{"formula": "V3Cr2Ni", "sg": "P4/mmm", "xc": "DFT (r2SCAN)", "permittivity at 633 nm (ε1)": 9.8, "permittivity at 633 nm (ε2)": 26}
{"formula": "TiNbMo2", "sg": "P4/mmm", "xc": "DFT (r2SCAN)", "permittivity at 633 nm (ε1)": -2.9, "permittivity at 633 nm (ε2)": 20}
{"formula": "Pd2AgAl8", "sg": "C2/m, monoclinic", "xc": "DFT (r2SCAN)", "permittivity at 633 nm (ε1)": -2.8, "permittivity at 633 nm (ε2)": 34}
{"formula": "Y3Pd2", "sg": "P4/mbm", "xc": "DFT (r2SCAN)", "permittivity at 633 nm (ε1)": -4.9, "permittivity at 633 nm (ε2)": 16}
{"formula": "La2Zn2Ge3", "sg": "Cmcm, orthorhombic", "xc": "DFT (r2SCAN)", "permittivity at 633 nm (ε1)": 2.5, "permittivity at 633 nm (ε2)": 19}
{"formula": "FeRh3Zn2", "sg": "P4/mmm, tetragonal", "xc": "DFT (r2SCAN)", "permittivity at 633 nm (ε1)": -0.34, "permittivity at 633 nm (ε2)": 23}
{"formula": "BaMgGa3", "sg": "I-4m2, tetragonal", "xc": "DFT (r2SCAN)", "permittivity at 633 nm (ε1)": 1.6, "permittivity at 633 nm (ε2)": 25}
{"formula": "AgAu5", "sg": "Cmmm, orthorhombic", "xc": "DFT (r2SCAN)", "permittivity at 633 nm (ε1)": -12, "permittivity at 633 nm (ε2)": 1.7}
{"formula": "PdZn3", "sg": "I4/mmm, tetragonal", "xc": "DFT (r2SCAN)", "permittivity at 633 nm (ε1)": -6.4, "permittivity at 633 nm (ε2)": 9.7}
{"formula": "HfZr2Sb2", "sg": "P4/mbm", "xc": "DFT (r2SCAN)", "permittivity at 633 nm (ε1)": 1.1, "permittivity at 633 nm (ε2)": 19}
{"formula": "Fe2Ni", "sg": "Immm", "xc": "DFT (r2SCAN)", "permittivity at 633 nm (ε1)": -2.0, "permittivity at 633 nm (ε2)": 22}
{"formula": "LaYPd4Ga2", "sg": "P-6m2, hexagonal", "xc": "DFT (r2SCAN)", "permittivity at 633 nm (ε1)": -5.9, "permittivity at 633 nm (ε2)": 7.6}
{"formula": "Y2PtAl6", "sg": "P-3m1", "xc": "DFT (r2SCAN)", "permittivity at 633 nm (ε1)": -1.5, "permittivity at 633 nm (ε2)": 24}
{"formula": "ZrFe4Ir", "sg": "F-43m, cubic", "xc": "DFT (r2SCAN)", "permittivity at 633 nm (ε1)": -4.0, "permittivity at 633 nm (ε2)": 27}
{"formula": "iron tetraboride (FeB4)", "sg": "P6_3/mmc, hexagonal", "xc": "DFT (r2SCAN)", "permittivity at 633 nm (ε1)": 4.9, "permittivity at 633 nm (ε2)": 18}
{"formula": "MgCu8In3", "sg": "R3m, rhombohedral", "xc": "DFT (r2SCAN)", "permittivity at 633 nm (ε1)": -17, "permittivity at 633 nm (ε2)": 33}
{"formula": "HfPtIn", "sg": "P-62c, hexagonal", "xc": "DFT (r2SCAN)", "permittivity at 633 nm (ε1)": 11, "permittivity at 633 nm (ε2)": 27}
{"formula": "AgPaS3", "sg": "Pmc21", "xc": "DFT (r2SCAN)", "permittivity at 633 nm (ε1)": 6.5, "permittivity at 633 nm (ε2)": 11}
{"formula": "Mg5PdPt4", "sg": "P4/mmm", "xc": "DFT (r2SCAN)", "permittivity at 633 nm (ε1)": -10, "permittivity at 633 nm (ε2)": 15}
{"formula": "V4WMo4", "sg": "I4/mmm, tetragonal", "xc": "DFT (r2SCAN)", "permittivity at 633 nm (ε1)": -1.7, "permittivity at 633 nm (ε2)": 28}
{"formula": "Fe7Ir", "sg": "Im-3m, cubic", "xc": "DFT (r2SCAN)", "permittivity at 633 nm (ε1)": -1.2, "permittivity at 633 nm (ε2)": 20}
{"formula": "CuCr5S8", "sg": "F-43m, cubic", "xc": "DFT (r2SCAN)", "permittivity at 633 nm (ε1)": 9.7, "permittivity at 633 nm (ε2)": 5.6}
{"formula": "VMn2As", "sg": "Fm-3m, cubic", "xc": "DFT (r2SCAN)", "permittivity at 633 nm (ε1)": 0.02, "permittivity at 633 nm (ε2)": 31}
{"formula": "AgPtTe4", "sg": "P2/m, monoclinic", "xc": "r2SCAN+rVV10", "permittivity at 633 nm (ε1)": -10, "permittivity at 633 nm (ε2)": 27}
{"formula": "Ba2PdAu", "sg": "P4/mmm, tetragonal", "xc": "DFT (r2SCAN)", "permittivity at 633 nm (ε1)": 3.8, "permittivity at 633 nm (ε2)": 15}
{"formula": "Ba5Mg4Zn4", "sg": "I4/m, tetragonal", "xc": "DFT (r2SCAN)", "permittivity at 633 nm (ε1)": -7.7, "permittivity at 633 nm (ε2)": 13}
{"formula": "Zn13Al3", "sg": "Amm2, orthorhombic", "xc": "DFT (r2SCAN)", "permittivity at 633 nm (ε1)": -47, "permittivity at 633 nm (ε2)": 39}
{"formula": "Sc6FeGa2", "sg": "P-62m, hexagonal", "xc": "DFT (r2SCAN)", "permittivity at 633 nm (ε1)": 0.07, "permittivity at 633 nm (ε2)": 13}
{"formula": "Ti4AlC2P", "sg": "P-6m2, hexagonal", "xc": "DFT (r2SCAN)", "permittivity at 633 nm (ε1)": 4.7, "permittivity at 633 nm (ε2)": 18}
{"formula": "Sc2Rh3Zn2", "sg": "C2/m, monoclinic", "xc": "DFT (r2SCAN)", "permittivity at 633 nm (ε1)": -3.0, "permittivity at 633 nm (ε2)": 18}
{"formula": "Ta6AlSi", "sg": "Pm-3", "xc": "DFT (r2SCAN)", "permittivity at 633 nm (ε1)": 1.1, "permittivity at 633 nm (ε2)": 24}
{"formula": "ZrV6P4", "sg": "P-6m2", "xc": "DFT (r2SCAN)", "permittivity at 633 nm (ε1)": 4.3, "permittivity at 633 nm (ε2)": 26}